Task: estimate the DFT-r2SCAN result for Cr2Pt8P (P4/mmm).
Answer: ρλ along the worst axis 19.7 ×10⁻¹⁶ Ω m² and transport spin polarization 25 %

Q: What does DFT-r2SCAN give for Ti2Cu2Au (P4/mbm)?
A: The ρλ along the worst axis is 25.0 ×10⁻¹⁶ Ω m².

Task: estimate the DFT-r2SCAN result for Y2Ru5Al9 (I4/mmm).
Answer: ρλ along the worst axis 51.4 ×10⁻¹⁶ Ω m²

Task: estimate the r²SCAN+rVV10 result for Ni11Ge2Te4 (P4mm, #99).
Answer: ρλ along the worst axis 139 ×10⁻¹⁶ Ω m² and transport spin polarization 14 %

Task: estimate the DFT-r2SCAN result for Sr2Ni4GaGe3 (P-4m2, #115).
Answer: ρλ along the worst axis 24.6 ×10⁻¹⁶ Ω m²

Task: estimate the DFT-r2SCAN result for HfCo6Zn6 (Immm, #71).
Answer: ρλ along the worst axis 20.6 ×10⁻¹⁶ Ω m² and transport spin polarization 56 %

Q: What does DFT-r2SCAN give for ZrTa2Si (Cmcm)?
A: The ρλ along the worst axis is 24.1 ×10⁻¹⁶ Ω m².

Q: What does DFT-r2SCAN give for Hf3FeIr2 (Cmmm, #65)?
A: The ρλ along the worst axis is 13.7 ×10⁻¹⁶ Ω m² and the transport spin polarization is 32 %.

Task: estimate the DFT-r2SCAN result for Pd2ZnAl8 (C2/m, #12).
Answer: ρλ along the worst axis 22.6 ×10⁻¹⁶ Ω m²

Task: estimate the DFT-r2SCAN result for Pd6PtZn (P4/mmm).
Answer: ρλ along the worst axis 8.16 ×10⁻¹⁶ Ω m² and transport spin polarization 7 %

Q: What does DFT-r2SCAN give for Pt2Ge3 (P63/mmc, #194)?
A: The ρλ along the worst axis is 20.5 ×10⁻¹⁶ Ω m².

Task: estimate the DFT-r2SCAN result for BaCu2As4 (Fddd).
Answer: ρλ along the worst axis 47.9 ×10⁻¹⁶ Ω m²